Simulation summary

r2SCAN+rVV10 gives Br<sub>12</sub>Pb<sub>3</sub>Rb<sub>5</sub> (space group P-62m, #189) a volume of the unit cell of 737.4 Å³ and a number of atoms in the cell of 20.
r2SCAN+rVV10 gives Ag<sub>2</sub>Bi<sub>2</sub>Cs<sub>3</sub>Li (space group C2/m, #12) a volume of the unit cell of 610.6 Å³ and a number of formula units Z of 2.
PET-OMat-S (machine-learned potential) predicts that C<sub>2</sub>HfSe<sub>2</sub>Ti<sub>3</sub> (space group P3m1, #156) has a volume of the unit cell of 113.3 Å³ and a number of formula units Z of 1.
PBE predicts that Al<sub>2</sub>MgN<sub>2</sub> (space group R-3m, #166) has a volume of the unit cell (hexagonal axes) of 172.0 Å³, a number of atoms in the cell of 15 and a volume per atom of 11.47 Å³.
r²SCAN gives MnP-type PdGe (space group Pnma) a volume of the unit cell of 129.1 Å³ and a number of formula units Z of 4.
r²SCAN gives B<sub>6</sub>Ba<sub>2</sub>H<sub>4</sub>O<sub>13</sub> (space group P2<sub>1</sub>, #4) a volume of the unit cell (50 atoms) of 496.5 Å³.
PBEsol predicts that PdAg (space group Fd-3m) has a volume of the unit cell (Z = 16) of 494.8 Å³ and a volume per atom of 15.46 Å³.
rev-vdW-DF2 predicts that geikielite (MgO<sub>3</sub>Ti) has a volume of the unit cell (hexagonal axes) of 310.2 Å³ and a number of atoms in the cell of 30.
r2SCAN+U gives Fe<sub>2</sub>Li<sub>3</sub>O<sub>12</sub>P<sub>3</sub> (space group R-3, #148) a volume of the unit cell (hexagonal axes, 120 atoms) of 1355 Å³ and a volume per atom of 11.29 Å³.
MACE-MPA-0 (machine-learned potential) gives ordered LiNb<sub>0.5</sub>Ta<sub>0.5</sub>O<sub>3</sub> (space group R3, #146) a volume of the unit cell (hexagonal axes, 30 atoms) of 350.7 Å³.
r2SCAN+D4 gives GeTe (space group Pmc21) a volume of the unit cell of 224.4 Å³, a number of atoms in the cell of 8 and a volume per atom of 28.05 Å³.
r²SCAN gives Mg<sub>2</sub>NSb (space group P6<sub>3</sub>/mmc, #194) a volume of the unit cell (Z = 2) of 133.4 Å³.